Computed values

- MnAsS [No. 31]: r²SCAN energy above hull 219 meV/atom, cohesive energy 3.55 eV/atom, states at Fermi level 0.31 per eV per atom, unenhanced Sommerfeld coefficient 2.22 mJ/(mol K²), density 4.77 g/cm³
- Cu2Rb3F6 [No. 139]: r²SCAN energy above hull 87 meV/atom, cohesive energy 3.74 eV/atom, states at Fermi level 0.18 per eV per atom, unenhanced Sommerfeld coefficient 4.6 mJ/(mol K²), density 4.49 g/cm³
- In4Co2Y5 [No. 55]: r²SCAN energy above hull 24 meV/atom, cohesive energy 4.08 eV/atom, states at Fermi level 0.52 per eV per atom, unenhanced Sommerfeld coefficient 13.4 mJ/(mol K²), density 6.55 g/cm³
- ZnFe3Sb8 [No. 10]: r²SCAN energy above hull 114 meV/atom, cohesive energy 2.90 eV/atom, states at Fermi level 0.33 per eV per atom, unenhanced Sommerfeld coefficient 9.4 mJ/(mol K²), density 7.61 g/cm³, formation energy with spin-orbit coupling 0.086 eV/atom